DFT results

crystal  space group  functional  remark  result
ZrSn2Se4  Pbam, #55  r2SCAN with spin–orbit coupling  The undoped crystal's own electrons and holes change the coefficient by 10 μV/K or more up to 10¹⁸ per cm³ at 600 K and up to 10¹⁹ at 900 K, and the second set's often at heavier doping and lower temperature too. Those values hang on the gap, and on giving electrons and holes the same relaxation time. r2SCAN usually makes a gap too narrow. HSE06 gives these bands a gap of 0.99 eV  Seebeck coefficient along a at zero doping and T = 600 K 623 uV/K; Seebeck coefficient along a at zero doping and T = 900 K 461 uV/K; b-axis Seebeck coefficient αb (undoped, T = 600 K) 631 uV/K; b-axis Seebeck coefficient αb (undoped, T = 900 K) 470 uV/K; intrinsic c-axis thermopower at 600 K -411 uV/K; intrinsic c-axis thermopower at 900 K -283 uV/K
silver metaborate (AgBO2)  I-42d, #122  r2SCAN with spin–orbit coupling  -  Seebeck coefficient along a at zero doping and T = 900 K -782 uV/K; intrinsic c-axis thermopower at 900 K -751 uV/K
BaZnPF  P4/nmm  r2SCAN with spin–orbit coupling  The undoped crystal's own electrons and holes change the coefficient by 10 μV/K or more up to 10¹⁸ per cm³ at 600 K and up to 10¹⁹ at 900 K, and the second set's often at heavier doping and lower temperature too. Those values hang on the gap, and on giving electrons and holes the same relaxation time. r2SCAN usually makes a gap too narrow. HSE06 gives these bands a gap of 1.19 eV  Seebeck coefficient α at 600 K without doping -263 uV/K; Seebeck coefficient α at 900 K without doping -166 uV/K
BaTaSe3  P6_3/mmc, #194  r2SCAN with spin–orbit coupling  The undoped crystal's own electrons and holes change the coefficient by 10 μV/K or more up to 10²¹ per cm³ at 300 K, up to 10²¹ at 600 K and up to 10²¹ at 900 K, and the second set's often at heavier doping and lower temperature too. Those values, of which some even have their sign reversed, hang on the overlap, and on giving electrons and holes the same relaxation time. r2SCAN can close a real gap  Seebeck coefficient along a at zero doping and T = 300 K -27 uV/K; Seebeck coefficient along a at zero doping and T = 600 K -50 uV/K; Seebeck coefficient along a at zero doping and T = 900 K -67 uV/K; intrinsic c-axis thermopower at 300 K 15 uV/K; intrinsic c-axis thermopower at 600 K 28 uV/K; intrinsic c-axis thermopower at 900 K 33 uV/K
antimony selenide (Sb2Se3)  C2/m, #12  r2SCAN with spin–orbit coupling  The undoped crystal's own electrons and holes change the coefficient by 10 μV/K or more up to 10¹⁸ per cm³ at 600 K and up to 10¹⁹ at 900 K, and the second set's often at heavier doping and lower temperature too. Those values, of which some even have their sign reversed, hang on the gap, and on giving electrons and holes the same relaxation time. r2SCAN usually makes a gap too narrow. HSE06 gives these bands a gap of 0.75 eV  Seebeck coefficient α at 300 K without doping -392 uV/K; Seebeck coefficient α at 600 K without doping -246 uV/K; Seebeck coefficient α at 900 K without doping -198 uV/K
Mg3HgO4  Cmmm, #65  r2SCAN with spin–orbit coupling  The undoped crystal's own electrons and holes change the coefficient by 10 μV/K or more up to 10¹⁸ per cm³ at 900 K, and the second set's often at heavier doping and lower temperature too. Those values hang on the gap, and on giving electrons and holes the same relaxation time. r2SCAN usually makes a gap too narrow. HSE06 gives these bands a gap of 2.09 eV  Seebeck coefficient α at 900 K without doping -403 uV/K
hafnium triselenide (HfSe3)  P2_1/m, #11  r2SCAN with spin–orbit coupling  The undoped crystal's own electrons and holes change the coefficient by 10 μV/K or more up to 10¹⁹ per cm³ at 600 K and up to 10²⁰ at 900 K, and the second set's often at heavier doping and lower temperature too. Those values, of which some even have their sign reversed, hang on the gap, and on giving electrons and holes the same relaxation time. r2SCAN usually makes a gap too narrow. HSE06 gives these bands a gap of 0.79 eV  Seebeck coefficient S of the undoped material in its most conductive direction at 300 K -775 uV/K; Seebeck coefficient S of the undoped material in its most conductive direction at 600 K -507 uV/K; Seebeck coefficient S of the undoped material in its most conductive direction at 900 K -410 uV/K; Seebeck coeff. (intrinsic, 2nd most conductive direction, 300 K) 820 uV/K; Seebeck coeff. (intrinsic, 2nd most conductive direction, 600 K) 486 uV/K; Seebeck coeff. (intrinsic, 2nd most conductive direction, 900 K) 381 uV/K
Li6Nb2O7  P-1  r2SCAN with spin–orbit coupling  The undoped crystal's own electrons and holes change the coefficient by 10 μV/K or more up to 10¹⁹ per cm³ at 600 K and up to 10²⁰ at 900 K, and the second set's often at heavier doping and lower temperature too. Those values hang on the gap, and on giving electrons and holes the same relaxation time. r2SCAN usually makes a gap too narrow. HSE06 gives these bands a gap of 1.28 eV  Seebeck coefficient S of the undoped material in its most conductive direction at 300 K 461 uV/K; Seebeck coefficient S of the undoped material in its most conductive direction at 600 K 300 uV/K; Seebeck coefficient S of the undoped material in its most conductive direction at 900 K 239 uV/K; Seebeck coeff. (intrinsic, 2nd most conductive direction, 300 K) -769 uV/K; Seebeck coeff. (intrinsic, 2nd most conductive direction, 600 K) -448 uV/K; Seebeck coeff. (intrinsic, 2nd most conductive direction, 900 K) -352 uV/K
CuInTeS  R3m, #160  HSE06 with spin–orbit coupling  -  Seebeck coefficient α at 300 K without doping -23 uV/K; Seebeck coefficient α at 600 K without doping -30 uV/K; Seebeck coefficient α at 900 K without doping -31 uV/K
w-boron arsenide  -  r2SCAN with spin–orbit coupling  -  Seebeck coefficient α at 900 K without doping -181 uV/K
Ag2Te4O11  P-1, #2  r2SCAN with spin–orbit coupling  The holes are so heavy that they may hop rather than move in bands, which the calculation assumes  Seebeck coefficient S of the undoped material in its most conductive direction at 900 K -915 uV/K; Seebeck coeff. (intrinsic, 2nd most conductive direction, 900 K) -976 uV/K; thermoelectric power of the undoped crystal along its least conducting principal axis at 900 K -825 uV/K
LaAlTe2  Pm, #6  r2SCAN with spin–orbit coupling  The undoped crystal's own electrons and holes change the coefficient by 10 μV/K or more up to 10¹⁸ per cm³ at 600 K and up to 10¹⁹ at 900 K, and the second set's often at heavier doping and lower temperature too. Those values hang on the gap, and on giving electrons and holes the same relaxation time. r2SCAN usually makes a gap too narrow. HSE06 gives these bands a gap of 0.56 eV  Seebeck coefficient S of the undoped material in its most conductive direction at 300 K 613 uV/K; Seebeck coefficient S of the undoped material in its most conductive direction at 600 K 343 uV/K; Seebeck coefficient S of the undoped material in its most conductive direction at 900 K 237 uV/K; Seebeck coeff. (intrinsic, 2nd most conductive direction, 300 K) -146 uV/K; Seebeck coeff. (intrinsic, 2nd most conductive direction, 600 K) -140 uV/K; Seebeck coeff. (intrinsic, 2nd most conductive direction, 900 K) -124 uV/K
Bi3ScSe6  P2_1/m, #11  r2SCAN with spin–orbit coupling  The undoped crystal's own electrons and holes change the coefficient by 10 μV/K or more up to 10¹⁹ per cm³ at 600 K and up to 10²⁰ at 900 K, and the second set's often at heavier doping and lower temperature too. Those values, of which some even have their sign reversed, hang on the gap, and on giving electrons and holes the same relaxation time. r2SCAN usually makes a gap too narrow. HSE06 gives these bands a gap of 0.56 eV  Seebeck coefficient S of the undoped material in its most conductive direction at 300 K -619 uV/K; Seebeck coefficient S of the undoped material in its most conductive direction at 600 K -385 uV/K; Seebeck coefficient S of the undoped material in its most conductive direction at 900 K -288 uV/K; Seebeck coeff. (intrinsic, 2nd most conductive direction, 300 K) 421 uV/K; Seebeck coeff. (intrinsic, 2nd most conductive direction, 600 K) -30 uV/K; Seebeck coeff. (intrinsic, 2nd most conductive direction, 900 K) 17 uV/K
neodymium ditelluride (NdTe2)  P4/nmm, #129  r2SCAN with spin–orbit coupling  The undoped crystal's own electrons and holes change the coefficient by 10 μV/K or more up to 10²⁰ per cm³ at 300 K, up to 10²¹ at 600 K and up to 10²¹ at 900 K, and the second set's often at heavier doping and lower temperature too. Those values, of which some even have their sign reversed, hang on the overlap, and on giving electrons and holes the same relaxation time. r2SCAN can close a real gap  Seebeck coefficient α at 300 K without doping 0 uV/K; Seebeck coefficient α at 600 K without doping 1 uV/K; Seebeck coefficient α at 900 K without doping 1 uV/K
YMgGa  P-62m, #189  HSE06 with spin–orbit coupling  -  Seebeck coefficient α at 300 K without doping -11 uV/K; Seebeck coefficient α at 600 K without doping -22 uV/K; Seebeck coefficient α at 900 K without doping -28 uV/K
chalcopyrite InGaP2  I-42d  r2SCAN with spin–orbit coupling  -  Seebeck coefficient α at 900 K without doping -472 uV/K